{"formula": "kuznetsovite (Hg3AsO4Cl)", "xc": "r²SCAN shifted to the HSE06 gap", "photon energy at which the direct absorption coefficient reaches 10 μm⁻¹ [eV]": 3.55, "α at 589 nm (direct transitions only) [per μm]": 0.00, "ideal solar conversion efficiency of a 0.5 micron thick PV cell without phonon-assisted absorption [%]": 1.3}